When spinel Mg<sub>2</sub>GeO<sub>4</sub> is calculated with r2SCAN0, the volume of the conventional unit cell (56 atoms) is 549.4 Å³.